Calculated properties

formula  symmetry  method  remark  result
CdSnO3  Pnma  MACE-MPA-0 (machine-learned potential)  -  unit cell volume 251.0 Å³; number of formula units Z 4
La<sub>5</sub>CoAu<sub>2</sub> intermetallic  #55  MACE-MPA-0 (machine-learned potential)  doubtful: it relaxed to a cell whose proportions differ from the given one's by over 8%  unit cell volume 471.2 Å³; number of atoms in the cell 16
Ti<sub>4</sub>CuC<sub>3</sub> (titanium copper carbide)  #194  r2SCAN  -  unit cell volume 184.6 Å³; number of atoms in the cell 16
MgIrNiGa intermetallic  #216  vdW-DF-C09  -  unit cell volume (Z = 4) 217.0 Å³; volume per atom 13.56 Å³
Sc3RhGa2  P4/mmm  r2SCAN  -  unit cell volume (6 atoms) 107.7 Å³
LiCa2Mg  Fm-3m  PET-OMAD-S (machine-learned potential)  -  unit cell volume (Z = 4) 485.6 Å³; volume per atom 30.35 Å³
ScGa<sub>3</sub>O<sub>6</sub> (scandium gallium oxide)  #146  r2SCAN  -  unit cell volume (hexagonal axes, 30 atoms) 304.2 Å³; volume per atom 10.14 Å³
NaCuO (sodium copper oxide)  #123  MACE-MPA-0 (machine-learned potential)  -  unit cell volume (3 atoms) 44.99 Å³
SrInAl intermetallic  #46  r2SCAN  -  unit cell volume 329.2 Å³; number of formula units Z 4; volume per atom 27.43 Å³
CsAs<sub>2</sub>F<sub>7</sub>  #2  r2SCAN  -  unit cell volume 388.2 Å³; number of formula units Z 2
Lu<sub>2</sub>BiAsO<sub>8</sub>  #5  PET-OMat-S (machine-learned potential)  -  unit cell volume (Z = 2) 295.9 Å³; volume per atom 12.33 Å³
Au3BiTe4  C2/m  HSE06  -  unit cell volume 443.4 Å³; number of atoms in the cell 16